Task: estimate the PBE result for GeSi3 (P-4m2).
Answer: unit-cell volume 85.10 Å³ and number of formula units Z 1

Task: estimate the PBEsol result for CrFe3 (P4/mmm).
Answer: unit-cell volume (Z = 1) 43.73 Å³

Task: estimate the PBEsol result for MgGeCSe (Pmm2).
Answer: unit-cell volume (4 atoms) 72.29 Å³ and volume per atom 18.07 Å³

Task: estimate the r2SCAN result for ZrMoAl (Amm2).
Answer: unit-cell volume 429.1 Å³, number of formula units Z 8 and volume per atom 17.88 Å³

Task: estimate the HISS result for W<sub>2</sub>Ta (Cmcm).
Answer: unit-cell volume 196.4 Å³, number of atoms in the cell 12 and volume per atom 16.36 Å³

Task: estimate the PET-OMat-S (machine-learned potential) result for Cd<sub>3</sub>MoN<sub>4</sub> (Pmn2<sub>1</sub>).
Answer: unit-cell volume 251.4 Å³ and number of formula units Z 2

Q: What does HSE06 give for NaLaS<sub>2</sub> (R-3m)?
A: The unit-cell volume (hexagonal axes, Z = 3) is 306.9 Å³.

Task: estimate the rev-vdW-DF2 result for GeSc<sub>4</sub>Te<sub>7</sub> (P-3m1).
Answer: unit-cell volume 350.4 Å³, number of atoms in the cell 12 and volume per atom 29.20 Å³

Task: estimate the PBEsol result for Cr<sub>2</sub>Tl (I4/mmm).
Answer: unit-cell volume 87.81 Å³ and number of formula units Z 2

Task: estimate the HSEsol result for Sn<sub>2</sub>P<sub>2</sub>S<sub>6</sub> (Cmc2<sub>1</sub>).
Answer: unit-cell volume 1019 Å³ and number of atoms in the cell 40

Task: estimate the HSE06 result for SrPt<sub>3</sub>In<sub>2</sub> (P6/mmm).
Answer: unit-cell volume (Z = 1) 125.8 Å³

Task: estimate the PBE result for LaTaO<sub>4</sub> (P-4m2).
Answer: unit-cell volume 76.86 Å³ and number of formula units Z 1

Task: estimate the PET-OMat-S (machine-learned potential) result for Au<sub>3</sub>Ag<sub>3</sub>Sn<sub>2</sub> (Pm).
Answer: unit-cell volume (Z = 1) 160.3 Å³ and volume per atom 20.03 Å³

Task: estimate the r2SCAN+rVV10 result for CdZn<sub>2</sub>Te<sub>3</sub> (Cc).
Answer: unit-cell volume (24 atoms) 722.6 Å³

Task: estimate the SevenNet-l3i5 (machine-learned potential) result for MgHfO<sub>3</sub> (R3c).
Answer: unit-cell volume (hexagonal axes) 348.0 Å³ and number of formula units Z 6

Q: What does PBEsol give for chalcopyrite LiGaTe2 (I-42d)?
A: The unit-cell volume (Z = 4) is 468.8 Å³ and the volume per atom is 29.30 Å³.